DFT results

Within GGA-PBEsol, rhombohedral MgHf2N3 (R3m, No. 160) is found to have a magnetic moment per formula unit of 0.00 μB.

Within PBEsol+SOC, FePt3 (I4/mmm) is found to have a magnetic moment per formula unit of 3.71 μB.